First-principles data

| Formula | Space group | Functional | Result | experiment |
|---|---|---|---|---|
| Ag3Ga2AlSe6 | I-4 | DFT (r2SCAN) | average linear thermal expansion coefficient at 300 K 6.2 10⁻⁶/K; mean α_L (300–1000 K) 6.7 10⁻⁶/K; mean linear CTE at 300 K (full QHA) 6.5 10⁻⁶/K; mode-averaged Grüneisen parameter ⟨γ⟩ at T = 300 K 0.67; rate of pressure rise with temperature at constant volume at 300 K 1.1 MPa/K; relative volume increase due to zero-point motion 0.39 % of volume | - |
| tetragonal lanthanum manganese germanide (LaMn2Ge2) | I4/mmm | DFT (r2SCAN) | average linear thermal expansion coefficient at 300 K 12.9 10⁻⁶/K; mean linear CTE at 300 K (full QHA) 13.7 10⁻⁶/K; mode-averaged Grüneisen parameter ⟨γ⟩ at T = 300 K 1.48; rate of pressure rise with temperature at constant volume at 300 K 3.0 MPa/K; relative volume increase due to zero-point motion 0.46 % of volume; equilibrium volume at 300 K 19.99 Å³/atom | - |
| vasilite (Pd16S7) | - | DFT (r2SCAN) | average linear thermal expansion coefficient at 300 K 12.3 10⁻⁶/K; mean α_L (300–1000 K) 13.0 10⁻⁶/K; mean linear CTE at 300 K (full QHA) 13.5 10⁻⁶/K; electronic thermal expansion coefficient α_el 0.1 10⁻⁶/K; mode-averaged Grüneisen parameter ⟨γ⟩ at T = 300 K 2.11; rate of pressure rise with temperature at constant volume at 300 K 5.2 MPa/K | - |
| orthorhombic CuGe2P3 | Imm2 | DFT (r2SCAN) | average linear thermal expansion coefficient at 300 K 7.1 10⁻⁶/K; mean α_L (300–1000 K) 8.0 10⁻⁶/K; mean linear CTE at 300 K (full QHA) 7.3 10⁻⁶/K; mode-averaged Grüneisen parameter ⟨γ⟩ at T = 300 K 0.98; rate of pressure rise with temperature at constant volume at 300 K 1.8 MPa/K; relative volume increase due to zero-point motion 0.55 % of volume | CuGe2P3 (E1, F-43m): linear thermal expansion coefficient 8.21 10⁻⁶/K |
| Y7ScO12 | C2/c | DFT (r2SCAN) | average linear thermal expansion coefficient at 300 K 6.9 10⁻⁶/K; mean α_L (300–1000 K) 8.1 10⁻⁶/K; mean linear CTE at 300 K (full QHA) 7.1 10⁻⁶/K; mode-averaged Grüneisen parameter ⟨γ⟩ at T = 300 K 1.34; rate of pressure rise with temperature at constant volume at 300 K 3.1 MPa/K; relative volume increase due to zero-point motion 0.64 % of volume | - |
| trigonal cobalt aluminum silicide (Co2AlSi2) | P-3m1 | DFT (r2SCAN) | average linear thermal expansion coefficient at 300 K 9.3 10⁻⁶/K; mean α_L (300–1000 K) 10.5 10⁻⁶/K; mean linear CTE at 300 K (full QHA) 9.7 10⁻⁶/K; electronic thermal expansion coefficient α_el 0.1 10⁻⁶/K; mode-averaged Grüneisen parameter ⟨γ⟩ at T = 300 K 1.79; rate of pressure rise with temperature at constant volume at 300 K 5.3 MPa/K | - |
| tetragonal barium niobium oxide (BaNb4O6) | P4/mmm | DFT (r2SCAN) | average linear thermal expansion coefficient at 300 K 6.6 10⁻⁶/K; mean α_L (300–1000 K) 7.7 10⁻⁶/K; mean linear CTE at 300 K (full QHA) 6.9 10⁻⁶/K; mode-averaged Grüneisen parameter ⟨γ⟩ at T = 300 K 1.52; rate of pressure rise with temperature at constant volume at 300 K 3.9 MPa/K; relative volume increase due to zero-point motion 0.56 % of volume | - |